Calculated properties

r²SCAN with spin–orbit coupling gives ordered Zr0.5Ti0.5Se2 in P2/m (remark: The undoped crystal's own electrons and holes change the coefficient by 10 μV/K or more up to 10¹⁹ per cm³ at 300 K, up to 10²⁰ at 600 K and up to 10²⁰ at 900 K, and the second set's often at heavier doping and lower temperature too. Those values hang on the overlap, and on giving electrons and holes the same relaxation time. r2SCAN can close a real gap. HSE06 gives these bands a gap of 0.23 eV) an undoped electrical conductivity over relaxation time at 300 K of 4.6 ×10¹⁸ per Ω m s, an undoped electrical conductivity over relaxation time at 600 K of 9.6 ×10¹⁸ per Ω m s and an undoped electrical conductivity over relaxation time at 900 K of 17 ×10¹⁸ per Ω m s.
PBEsol predicts that NbSe2 (niobium diselenide) in P6_3/mmc (wavelength: 633, thickness: 10) has a minimum plasma energy over polarizations of 2.78 eV, a principal plasma energy ratio ħω_p,mid/ħω_p,max of 1, a R at 633 nm of 33 %, a −Re(ε)/Im(ε) at a wavelength of 633 nm of 0.00, a L* colour parameter of 68 and an a* of -2.
r²SCAN gives the (001) surface of Ca4SiN4 in P21/c a surface energy σ of 1.00 J/m2.
r²SCAN gives TaCu2Au3 in P4/mmm (remark: metallic, and in good metals electrons carry most of the heat) a B/G ratio of 3.97, a vl of 3.79 km s⁻¹, a transverse sound velocity of 1.64 km s⁻¹, a mean sound speed of 1.86 km s⁻¹, a ΘD of 222 K and a minimum lattice thermal conductivity of 0.63 W/(m K).
r²SCAN gives Cs(H3PO4)(H2PO4) in P2_1/c a DOS effective mass md* of the conduction band of 0.51 m_e, an effective density of states in the conduction band at 300 K of 9e+18 per cm³, an energy of the next conduction band above the lowest one of 1.18 eV, a hole effective mass mh* of 30 m_e, a density-of-states mass md* for holes of 18 m_e and an effective valence band density of states (300 K) of 1.9e+21 per cm³.
r²SCAN+rVV10 predicts that Pd3VTe8 in C2/m has a mean Bader atomic volume of palladium of 18.2 Å3, a mean Bader atomic volume of vanadium of 11.9 Å3 and a mean Bader atomic volume of tellurium of 29.3 Å3.
HSE06 gives CsAgAlF6 in Pnma a maximum magnitude of the atomic-sphere moment μ(Ag) of 0.62 Bohr magnetons.
r²SCAN with spin–orbit coupling predicts that holes in Ba2Bi2O7 in Imma (remark: The undoped crystal's own electrons and holes change the coefficient by 10 μV/K or more up to 10¹⁸ per cm³ at 600 K and up to 10²⁰ at 900 K, and the second set's often at heavier doping and lower temperature too. Those values, of which some even have their sign reversed, hang on the gap, and on giving electrons and holes the same relaxation time. r2SCAN usually makes a gap too narrow. HSE06 gives these bands a gap of 1.47 eV) has an absolute Seebeck coefficient S(T = 300 K) at doping level N = 1e+18 cm⁻³ of 686 uV/K, an absolute Seebeck coefficient S(T = 300 K) at doping level N = 1e+19 cm⁻³ of 488 uV/K, an absolute Seebeck coefficient S(T = 300 K) at doping level N = 1e+20 cm⁻³ of 290 uV/K and an absolute Seebeck coefficient S(T = 300 K) at doping level N = 1e+21 cm⁻³ of 95 uV/K.
r²SCAN+rVV10 with HSE06 band edges gives Al substituting for Mg in Er2MgSe4 spinel (at the chemical potential limit most favorable to the defect) a formation energy with the Fermi level at midgap of -0.28 eV.
r²SCAN gives KNH2SO3 (potassium sulfamate) in Pbcm an effective mass of electrons of 0.54 m_e.
HSE06 predicts that an I-42d zinc tin phosphide (110)/P-4m2 InGaAs2(112) [zincblende (110)] heterostructure, fit 2 (remark: not checked against measurements) has a barrier height for holes going from ZnSnP2 to InGaAs2 of -0.43 eV and a barrier height for electrons going from InGaAs2 to ZnSnP2 of 0.71 eV.
PBEsol gives BaAlAu2Ga in I-4m2 a C33 of 87.78 GPa, a C44 of 34.51 GPa, a direction-averaged Drude plasma frequency of 5.268 eV, a basal-plane Drude plasma energy ħω_p of 5.847 eV, a c-axis Drude plasma frequency of 3.856 eV and a bulk resistivity × MFP, directional mean of 11.83 10⁻¹⁶ Ω m².
HSE06 predicts that hexagonal barium bromide in P-62m has an electronic contribution to the dielectric constant of 3.47, an index of refraction (n) of 1.86, a birefringence δ of 0.024, a normal-incidence reflectance below the band gap of 0.091 and an electronic part of the polarisability (αel) of 10.8 Å³ per formula unit. In the lab, BaBr2 (Pnma) shows a refractive index of 1.75 (single value).
r²SCAN with HSE06's shift gives a-Hf0.72Sr0.18Mg0.1Ox (remark: a learned potential made the glass) a calculated Tauc gap energy ET of 5.468 eV and an optical constant n at 633 nm of 2.000.
PBEsol+DMFT predicts that LuCoF6 in R-3 has a max. long-lived d moment (PM state) of 3.820 Bohr magnetons and a largest instantaneous d-shell moment m_inst of 3.841 Bohr magnetons.
r²SCAN gives AgZnAsS3 in Cc (remark: signs depend on the cell's orientation) an electro-optic tensor element r23 of 0.51 pm/V, an electro-optic tensor element r53 of -0.50 pm/V, an electro-optic tensor element r51 of -0.10 pm/V and an electro-optic tensor element r13 of -0.07 pm/V.
r²SCAN+rVV10 predicts that I4/mmm MoSi2(101) on F-43m InAs(110) (remark: this method failed a lab check: work of separation) has a W_sep of 1.42 J/m2.
r²SCAN+rVV10 and r²SCAN predicts that BaSr2CaSb2O in I4mm has a frequency of the most intense IR-active phonon of 292 1/cm, a band strength A of the most intense IR absorption of 1417 km/mol, a total infrared absorption intensity of 3189 km/mol and an ωLO,max of 337 1/cm.
r²SCAN gives LiFe6Ge4 in R-3m a calculated band gap Eg of 0.00 eV.
r²SCAN+U gives CaV4O10 in Pmm2 an elastic constant C11 of 200 GPa, an elastic constant C12 of 96.0 GPa, an elastic constant C13 of 31.2 GPa, an elastic constant C22 of 172 GPa, an elastic constant C23 of 26.4 GPa and an elastic constant C33 of 43.5 GPa.
r²SCAN+U predicts that MgMnV2O6 in C2/c has a magnetic polarization J of 0.71 T.
r²SCAN with HSE06 band edges predicts that interstitial Mg in CaMg3(CO3)4 in R32 (remark: further charges may be stable) has an emission FWHM at 300 K for hole capture in charge state +1 of 1.18 eV.
PET-OMat-S (machine-learned potential) predicts that Al3TiRh4 in P4/mmm has a bulk modulus B0 of 189 GPa.
r²SCAN+rVV10 predicts that AlSiS in R-3m (at 300 K) has a phonon frequency below which 50% of the heat is carried of 100 1/cm and a phonon frequency below which 90% of the heat is carried of 188 1/cm.
r²SCAN+rVV10 gives C14H10O5 in C2/c a hole effective mass at 18° from the a axis of 18 m_e and a m*h,b of 18 m_e.
r²SCAN with spin–orbit coupling predicts that WMnP in Pnma has an orbital moment μL of Mn for b-axis magnetisation of 0.087 Bohr magnetons.
HSE06 gives a defect pair of In substituting for Ga and N substituting for O in beta-gallium oxide in C2/m (remark: In_Ga–N_O(+5) can rearrange into a lower defect; the host may rearrange around In_Ga–N_O(+5); In_Ga–N_O(+5) may not be converged) a binding energy of the complex (Fermi level at the host's own trapped hole's level, energy released on pairing) of -1.51 eV.
r²SCAN+rVV10 predicts that CaAt2 (calcium astatide) in P-3m1 has a basal-plane hole effective mass of 1.5 m_e and a hole mass parallel to the c-axis of 0.37 m_e.
r²SCAN predicts that strontium pyroantimonate weberite has an elastic constant C11 of 288 GPa, an elastic constant C12 of 107 GPa, an elastic constant C13 of 71.1 GPa, an elastic constant C22 of 246 GPa, an elastic constant C23 of 95.3 GPa and an elastic constant C33 of 261 GPa.
r²SCAN gives ordered W0.5Mo0.5Rh3 in P-6m2 (remark: metallic, and in good metals electrons carry most of the heat) an electronic part of the thermal conductivity at 300 K derived from the electrical resistivity via the W–F law of 35 W/(m K), a B/G ratio of 2.09, a vl of 6.13 km s⁻¹, a transverse sound velocity of 3.31 km s⁻¹, a mean sound speed of 3.70 km s⁻¹, a ΘD of 456 K and a minimum lattice thermal conductivity of 1.2 W/(m K).
r²SCAN predicts that Sr3Si5 in Cmcm has an unscreened Drude plasma energy of 2.43 eV, a lowest bare plasma energy over all polarisations of 2.26 eV, an energy of the lowest plasmon mode of 13.08 eV, a solar absorptance of an opaque sample of 57 %, a T_vis of a 10 nm film of 35 % and an energy width ΔE of the hyperbolic window of 0.00 eV.
r²SCAN+rVV10 gives C10H22O4SeSn2 in P-1 a B/G ratio of 2.19, a vl of 2.98 km s⁻¹, a transverse sound velocity of 1.59 km s⁻¹, a mean sound speed of 1.77 km s⁻¹, a ΘD of 246 K and a minimum lattice thermal conductivity of 0.75 W/(m K).